CaSnSiO₅ in C2/c was studied in GW (G0W0 from r²SCAN), where its calculated smallest direct band-gap energy Eg,dir equals 6.44 eV, its Z factor at the valence band edge equals 0.79, its QP renormalization factor Z_CBM equals 0.85, its calculated Eg^SOC equals 6.35 eV and its calculated SOC-corrected minimum direct gap equals 6.44 eV.

Within DFT-HSE06, C6H12Cl4N2O2Sn in P-1 is found to have a calculated smallest direct band-gap energy Eg,dir of 5.30 eV, a calculated Eg^SOC of 5.15 eV and a calculated SOC-corrected minimum direct gap of 5.30 eV.

K₂SeCl₈ in C2/m was studied in DFT-HSE06, where its calculated smallest direct band-gap energy Eg,dir equals 2.87 eV and its calculated Eg^SOC equals 2.79 eV.

Ba3B10O17Br2 in C2/c was studied in DFT-HSE06, where its calculated smallest direct band-gap energy Eg,dir equals 5.85 eV and its calculated Eg^SOC equals 5.80 eV.

Within DFT-HSE06, SrLaAgS₃ in Pnma is found to have a calculated smallest direct band-gap energy Eg,dir of 2.44 eV and a calculated Eg^SOC of 2.43 eV.

lanthanum gallium garnet (La₃Ga₅O₁₂) in Ia3̄d was studied in DFT-HSE06, where its calculated smallest direct band-gap energy Eg,dir equals 4.77 eV.

TlOH·H₂O in P2₁/c was studied in DFT-HSE06, where its calculated smallest direct band-gap energy Eg,dir equals 4.09 eV.

C₁₂H₂₁NO₃S in P2₁ was studied in DFT-HSE06, where its calculated smallest direct band-gap energy Eg,dir equals 6.17 eV and its calculated Eg^SOC equals 6.17 eV.